Simulation summary

## Nb₄InC₂O [#187]
DFT-r2SCAN results
unit cell volume (Z = 1): 109.8 Å³
volume per atom: 13.72 Å³

## NbW₃S₃Se₅ [#6]
PBE+D3(BJ) results
volume of the unit cell: 230.8 Å³
number of atoms in the cell: 12

## ZrMoC₂ [#160]
DFT-PBEsol results
volume of the unit cell (hexagonal axes, 24 atoms): 339.0 Å³

## MoIr2Cu [I4/mmm]
DFT-HSE06 results
cell volume V (8 atoms): 110.2 Å³